First-principles data

r2SCAN meta-GGA run on CaInGe (No. 189) finished: cell volume (Z = 3) = 220.6 Å³
WC run on Heusler ZrRh2Sn (Fm-3m) finished: unit cell volume (Z = 4) = 269.7 Å³
PBE0 run on LiAlS2 (I-42d) finished: unit cell volume = 317.0 Å³, number of formula units Z = 4
PBE+U run on barium nickel vanadate (No. 148) finished: volume of the conventional unit cell (hexagonal axes) = 514.4 Å³, number of formula units Z = 3
PET-OMat-S (machine-learned potential) run on RbNaZn₂As₂ (No. 164) finished: unit cell volume = 156.4 Å³, number of formula units Z = 1
MACE-MPA-0 (machine-learned potential) run on Y₃Rh₂Ag (No. 123) finished: conventional cell volume (Z = 1) = 130.6 Å³
r2SCAN+rVV10 run on CuAuS4 (P21/m) finished: unit cell volume = 229.7 Å³, number of formula units Z = 2, volume per atom = 19.14 Å³
DFT (PBE) run on LaMnCo (No. 74) finished: unit cell volume = 208.6 Å³, number of atoms in the cell = 12